{"formula": "N4Pa3Sn", "sg": "P4/mmm", "xc": "DFT-r2SCAN", "conventional cell volume (8 atoms) [Å³]": 139.5}